monoclinic FeO6Se2 (P2_1/c) by r2SCAN+U → bulk-to-shear modulus ratio 1.43, speed of sound (longitudinal) 3.75 km s⁻¹, shear sound velocity 2.26 km s⁻¹, v_m 2.50 km s⁻¹, T_D 303 K, amorphous limit of the lattice thermal conductivity 0.76 W/mK